We ran r²SCAN on ZrCoAl4 [Pmma] and found that its real part of the dielectric constant at a wavelength of 633 nm is -0.72 and its ε″(633 nm) is 24.
When ordered RhSn0.25Ge0.75 [No. 6] is calculated with r²SCAN, the real part of the dielectric constant at a wavelength of 633 nm is 6.1 and the ε″(633 nm) is 20.
We ran r2SCAN+rVV10 on SbAsP2 [R3m] and found that its real part of the dielectric constant at a wavelength of 633 nm is 22 and its ε″(633 nm) is 21.
When Pd7Bi2 [No. 136] is calculated with r²SCAN, the real part of the dielectric constant at a wavelength of 633 nm is -7.6 and the ε″(633 nm) is 21.
When Y2FeAlC [P4/mmm] is calculated with r²SCAN, the real part of the dielectric constant at a wavelength of 633 nm is 7.3 and the ε″(633 nm) is 22.
When AuTe2F [No. 8] is calculated with r2SCAN+rVV10, the real part of the dielectric constant at a wavelength of 633 nm is 9.9 and the ε″(633 nm) is 14.
We ran r²SCAN on Rh2PdSb [No. 139] and found that its real part of the dielectric constant at a wavelength of 633 nm is -7.1 and its ε″(633 nm) is 21.
When MgPt12In3 [No. 123] is calculated with r²SCAN, the real part of the dielectric constant at a wavelength of 633 nm is 3.2 and the ε″(633 nm) is 40.
We ran r²SCAN on BaMg4Au4 [P42/nmc] and found that its real part of the dielectric constant at a wavelength of 633 nm is -15 and its ε″(633 nm) is 14.
We ran r²SCAN on ScGa2Al3 [C2/c] and found that its real part of the dielectric constant at a wavelength of 633 nm is -14 and its ε″(633 nm) is 39.
When Y2Pd5Ga4 [No. 69] is calculated with r²SCAN, the real part of the dielectric constant at a wavelength of 633 nm is -5.4 and the ε″(633 nm) is 12.
We ran r²SCAN on Sr2PdAu7 [No. 115] and found that its real part of the dielectric constant at a wavelength of 633 nm is -0.89 and its ε″(633 nm) is 15.
When CaPt5Si2 [Immm] is calculated with r²SCAN, the real part of the dielectric constant at a wavelength of 633 nm is -1.6 and the ε″(633 nm) is 19.
When Mg8Pd2Ga [No. 8] is calculated with r²SCAN, the real part of the dielectric constant at a wavelength of 633 nm is -19 and the ε″(633 nm) is 22.
We ran r²SCAN on YScCS [No. 160] and found that its real part of the dielectric constant at a wavelength of 633 nm is 11 and its ε″(633 nm) is 8.3.
We ran r²SCAN on Ba3Cu2Zn4 [No. 187] and found that its real part of the dielectric constant at a wavelength of 633 nm is -11 and its ε″(633 nm) is 10.
We ran r²SCAN on Pd3Pt4In2 [No. 12] and found that its real part of the dielectric constant at a wavelength of 633 nm is -12 and its ε″(633 nm) is 24.
When MgFe2B4 [No. 71] is calculated with r²SCAN, the real part of the dielectric constant at a wavelength of 633 nm is 0.39 and the ε″(633 nm) is 23.
We ran r²SCAN on Mg2Pd2In [No. 166] and found that its real part of the dielectric constant at a wavelength of 633 nm is -8.6 and its ε″(633 nm) is 6.4.
When Sr3SnGe3 [Cmcm] is calculated with r²SCAN, the real part of the dielectric constant at a wavelength of 633 nm is 7.7 and the ε″(633 nm) is 17.
We ran r²SCAN on Heusler Co2MnGe and found that its real part of the dielectric constant at a wavelength of 633 nm is 13.
When CaRhAs2 [No. 62] is calculated with r²SCAN, the real part of the dielectric constant at a wavelength of 633 nm is 8.2 and the ε″(633 nm) is 15.
We ran r²SCAN on Ti8N5 [No. 115] and found that its real part of the dielectric constant at a wavelength of 633 nm is -4.3 and its ε″(633 nm) is 18.
We ran r²SCAN on LaYPdAu [No. 38] and found that its real part of the dielectric constant at a wavelength of 633 nm is -0.75 and its ε″(633 nm) is 12.
We ran r²SCAN on Y3PdO [No. 63] and found that its real part of the dielectric constant at a wavelength of 633 nm is -4.5 and its ε″(633 nm) is 16.
We ran r²SCAN on YSc5Pd6 [No. 65] and found that its real part of the dielectric constant at a wavelength of 633 nm is -5.5 and its ε″(633 nm) is 5.9.
When Hf5Rh4Zn [No. 123] is calculated with r²SCAN, the real part of the dielectric constant at a wavelength of 633 nm is -4.3 and the ε″(633 nm) is 14.
We ran r²SCAN on BaYSn3 [Cmcm] and found that its real part of the dielectric constant at a wavelength of 633 nm is 3.3 and its ε″(633 nm) is 14.
When AgZnSb [No. 39] is calculated with r²SCAN, the real part of the dielectric constant at a wavelength of 633 nm is 20 and the ε″(633 nm) is 29.
When SiAsPo3 [No. 148] is calculated with r2SCAN+rVV10, the real part of the dielectric constant at a wavelength of 633 nm is 8.1 and the ε″(633 nm) is 35.
When V4MoMn5 [No. 123] is calculated with r²SCAN, the real part of the dielectric constant at a wavelength of 633 nm is 5.6 and the ε″(633 nm) is 19.
We ran r²SCAN on Sr4Au3Zn [Pmm2] and found that its real part of the dielectric constant at a wavelength of 633 nm is -7.1 and its ε″(633 nm) is 6.3.